Simulation summary

DFT-r2SCAN run on Ag2VPO6 [C2/m], at 8 GPa finished: longest distance from P to its first shell of neighbours = 1.538 Å, change in volume = -8.574 %